Simulation summary

crystal; space group; theory; result
monoclinic Nb3InO9; P21/m; r2SCAN+rVV10; volume of the conventional unit cell (Z = 2) 309.1 Å³
tetragonal Cu3Al2Mo3; P-4m2; HSE06; "unit-cell volume 111.8 Å³; number of atoms in the cell 8"
KSiH3; Pnma; HSEsol; "unit cell volume 305.8 Å³; number of atoms in the cell 20"
ReB2-type WB2; P63/mmc; r2SCAN; "unit cell volume 57.30 Å³; number of formula units Z 2; volume per atom 9.550 Å³"
cubic Bi4SiSe8; F-43m; SevenNet-0 (machine-learned potential); "volume of the conventional unit cell 1637 Å³; number of atoms in the cell 52"
cubic Al2NiLi; Fm-3m; PET-OMAD-S (machine-learned potential); volume of the conventional unit cell (Z = 4) 199.1 Å³
tetragonal Cu4NiIr; P4/mmm; SevenNet-l3i5 (machine-learned potential); conventional cell volume (6 atoms) 73.34 Å³
triclinic Rh6Na11KF36; P1; r2SCAN; unit cell volume (Z = 1) 778.1 Å³
orthorhombic CuLiRb2Cl6; Pnnm; r2SCAN+rVV10; unit cell volume (Z = 2) 480.8 Å³
AlBAs2; P3m1; PET-OMat-S+D3(BJ) (machine-learned potential); unit cell volume (12 atoms) 216.9 Å³
trigonal Cd7PbCl12F6; P312; HSE06+D3; unit cell volume (Z = 1) 554.3 Å³
trogtalite (CoSe2); -; optB88-vdW; "cell volume 201.0 Å³; number of atoms in the cell 12"
rhombohedral Ti2SbTe2; R-3m; r2SCAN+rVV10; "unit-cell volume (hexagonal axes) 378.9 Å³; number of atoms in the cell 15"
tetragonal CeRb2S2Cl2; I4/mmm; r2SCAN+rVV10; cell volume (Z = 2) 460.9 Å³
tetragonal Zr2Ti5HfO2; I4/mmm; r2SCAN; "unit cell volume 316.0 Å³; number of formula units Z 2"
VNbC2; P-6m2; PBEsol; cell volume (4 atoms) 46.92 Å³
AgCuCdGeSe4; I-4; HSE06; "unit cell volume (16 atoms) 399.2 Å³; volume per atom 24.95 Å³"
orthorhombic PtNbGe; Pnma; PET-MAD-S 1.6 (machine-learned potential); "unit-cell volume (12 atoms) 192.4 Å³; volume per atom 16.03 Å³"
trigonal ZnMg2P2; P3m1; r2SCAN; "unit-cell volume 91.45 Å³; number of atoms in the cell 5; volume per atom 18.29 Å³"
Cs2TeCl4Br2; I4/mmm; r2SCAN+D3(BJ)-ATM; "volume of the conventional unit cell (Z = 2) 602.1 Å³; volume per atom 33.45 Å³"
triclinic NbCo3Ba4O12; P1; r2SCAN+U; "cell volume 257.8 Å³; number of atoms in the cell 20"
monoclinic La2Y2PSbBi2; P2/m; HSE06; volume of the unit cell (8 atoms) 249.7 Å³
trigonal Ta3TiC2P2; P3m1; vdW-DF-cx; "cell volume V 105.0 Å³; number of atoms in the cell 8"
Al2SiO5; C2/c; SevenNet-l3i5 (machine-learned potential); "cell volume V 277.9 Å³; number of atoms in the cell 32"
cubic Nb6TaSb; Pm-3; r2SCAN; cell volume V (Z = 1) 147.4 Å³
hexagonal TaPt6GeSi; P-6; PW91; unit cell volume (Z = 1) 146.3 Å³
rhombohedral HoRbSe2; R-3m; r2SCAN+rVV10; "unit cell volume (hexagonal axes) 358.0 Å³; number of atoms in the cell 12"
Al2MoSe4; P-1; r2SCAN+rVV10; unit cell volume (Z = 6) 980.7 Å³
monoclinic Ni2TiHfSi2; Cm; r2SCAN; "cell volume 180.1 Å³; number of formula units Z 2"
rhombohedral TiSc2CaO6; R-3; r2SCAN; "volume of the unit cell (hexagonal axes) 395.2 Å³; number of atoms in the cell 30"
monoclinic Sn4Si4C5Ge3; Pm; PBEsol; "unit-cell volume 269.2 Å³; number of formula units Z 1"
Be3ScN3; P63/mmc; LAK; "cell volume V (Z = 2) 115.1 Å³; volume per atom 8.220 Å³"